Calculated properties

compound & symmetry & functional & remark & result \\
\hline
Sn$_{5}$S$_{6}$ & C2/m & r²SCAN+rVV10 & - & bulk modulus divided by modulus of rigidity 2.03; v$_{l}$ 3.79 km s⁻¹; v$_{t}$ 2.07 km s⁻¹; Debye-averaged speed of sound 2.31 km s⁻¹; Debye temperature 237 K; minimum lattice thermal conductivity κ$_{min}$ 0.53 W/(m K) \\
Ca2VMoN4 & P63/mmc & r2SCAN meta-GGA & the magnetic order is undecided & magnetic moment per atom 0.13 μB per atom \\
Na$_{2}$FeOsO$_{6}$ & C2/m & HSE06 hybrid DFT & - & calculated band gap in one spin channel 2.30 eV \\
MgPd2PtB & P4/mmm & r2SCAN meta-GGA & - & mean Bader charge on magnesium atoms 1.64 e; mean Bader charge on palladium atoms -0.44 e; mean Bader charge on platinum atoms -0.93 e; mean Bader charge on boron atoms 0.18 e \\